Simulation summary

formula; symmetry; case; method; result
intermetallic VAu; P4/nmm, No. 129; at 16 GPa; DFT-PBEsol; lowest Γ-point phonon frequency excluding acoustic modes (imaginary reported as negative) 114.6 1/cm
intermetallic PtCuZn4; C2/m, No. 12; -; DFT-PBEsol; "lowest Γ-point phonon frequency excluding acoustic modes (imaginary reported as negative) 83.17 1/cm; electron-phonon coupling parameter 0.416; mean free path le of conduction electrons at 300 K 10.78 nm"
Ti2CuGe; P4/mmm; +1% biaxial strain in the (001) plane, other dimensions held; DFT-PBEsol; lowest Γ-point phonon frequency excluding acoustic modes (imaginary reported as negative) 112.4 1/cm
potassium copper carbide (KCuC2); P4/mmm, No. 123; -; vdW-DF3-opt2; lowest Γ-point phonon frequency excluding acoustic modes (imaginary reported as negative) 61.96 1/cm
Sr5LaMg2Ag4; I4/mmm; -; DFT-PBEsol; lowest Γ-point phonon frequency excluding acoustic modes (imaginary reported as negative) 41.30 1/cm
Zn4OTe3; P-43m, No. 215; +3% biaxial strain in the (001) plane; DFT-PBEsol; lowest Γ-point phonon frequency excluding acoustic modes (imaginary reported as negative) 52.35 1/cm
GdCuOSe; P4/nmm; +2.25% uniaxial strain along [100]; MACE-MPA-0 (machine-learned potential); lowest Γ-point phonon frequency excluding acoustic modes (imaginary reported as negative) 36.19 1/cm
cesium potassium lithium selenide (CsKLi2Se2); P4mm, No. 99; -; DFT-PBEsol; "lowest Γ-point phonon frequency excluding acoustic modes (imaginary reported as negative) 66.27 1/cm; ⟨ε∞⟩ 4.315; isotropic average of the lattice thermal conductivity tensor at 300 K 1.440 W/mK; κL perpendicular to c at 300 K 1.858 W/mK; phonon thermal conductivity along the c-axis at 300 K 0.605 W/mK; average κL at 300 K (isotopically pure) 1.458 W/mK"
Ba3OS2; P-3m1, No. 164; +1.6% uniaxial strain along [1-100]; MACE-MPA-0 (machine-learned potential); lowest Γ-point phonon frequency excluding acoustic modes (imaginary reported as negative) -31.78 1/cm
intermetallic CaLa2Ru; R-3m, No. 166; -; PET-OMat-S (machine-learned potential); lowest Γ-point phonon frequency excluding acoustic modes (imaginary reported as negative) 37.87 1/cm
MgH4O2I2; C2/m, No. 12; -; r²SCAN+D3(BJ); "lowest Γ-point phonon frequency excluding acoustic modes (imaginary reported as negative) 36.19 1/cm; ⟨ε∞⟩ 2.867; static refractive index n(0) averaged over directions 1.693"
Y2AgAuTe; P-6m2; at 3 GPa; DFT-HSE06; lowest Γ-point phonon frequency excluding acoustic modes (imaginary reported as negative) 47.23 1/cm
YPt3Ge; P4mm; -; DFT-PBEsol; "lowest Γ-point phonon frequency excluding acoustic modes (imaginary reported as negative) 84.52 1/cm; phonon-limited in-plane resistivity ρab at 300 K 20.83 μΩ·cm; phonon contribution to the c-axis resistivity at 300 K 13.51 μΩ·cm; electron-phonon coupling parameter 0.338; mean free path le of conduction electrons at 300 K 8.663 nm"
V5Mo2; R-3m; -; DFT-r2SCAN; lowest Γ-point phonon frequency excluding acoustic modes (imaginary reported as negative) 169.7 1/cm
SnZn3Se4; R3m; -; PET-OMat-S (machine-learned potential); lowest Γ-point phonon frequency excluding acoustic modes (imaginary reported as negative) 11.21 1/cm
palladium aluminum antimonide (PdAlSb); F-43m, No. 216; -; DFT-r2SCAN; lowest Γ-point phonon frequency excluding acoustic modes (imaginary reported as negative) 165.5 1/cm
CoGeN2; P6_3/mmc, No. 194; -; vdW-DF2; lowest Γ-point phonon frequency excluding acoustic modes (imaginary reported as negative) 52.12 1/cm
intermetallic MnNi7; Fm-3m, No. 225; -2.25% biaxial strain in the (001) plane, other dimensions held; MEAM (force field); lowest Γ-point phonon frequency excluding acoustic modes (imaginary reported as negative) 160.8 1/cm
ordered Cd0.5Zn0.5Se; Pmc2_1, No. 26; -; DFT-PBEsol; lowest Γ-point phonon frequency excluding acoustic modes (imaginary reported as negative) 35.71 1/cm
Ga5AlP4Sb2; Pmm2; +1.5% biaxial strain in the (001) plane, other dimensions held; DFT-HSE06; lowest Γ-point phonon frequency excluding acoustic modes (imaginary reported as negative) 56.12 1/cm
copper fluoride (CuF3); P6_322, No. 182; -3% biaxial strain in the (10-10) plane, other dimensions held; DFT-PBEsol; lowest Γ-point phonon frequency excluding acoustic modes (imaginary reported as negative) 164.9 1/cm
sodium thorium antimonide (Na2ThSb2); P-3m1, No. 164; -; DFT-r2SCAN; lowest Γ-point phonon frequency excluding acoustic modes (imaginary reported as negative) 91.39 1/cm
wurtzite GaN; P6_3mc, No. 186; +3% biaxial strain in the (10-10) plane, other dimensions held; DFT-HSE06; lowest Γ-point phonon frequency excluding acoustic modes (imaginary reported as negative) 146.1 1/cm
BaHfSb2O8; C2/m; -; MACE-MPA-0 (machine-learned potential); lowest Γ-point phonon frequency excluding acoustic modes (imaginary reported as negative) -40.69 1/cm